According to r2SCAN meta-GGA, Ag3Cd2GeO6 (C2/m) has an E above hull of 41 meV per atom, an E_coh of 3.58 eV/atom, an electronic DOS g(EF) of 0.46 per eV per atom, a γ_band of 13.0 mJ/(mol K²) and a volumetric mass density of 7.08 g/cc.

According to r2SCAN+U, SrLa7Mn8O24 (Pm-3m) has an E above hull of 27 meV per atom, an electronic DOS g(EF) of 0.07 per eV per atom, a γ_band of 6.8 mJ/(mol K²) and a volumetric mass density of 6.61 g/cc.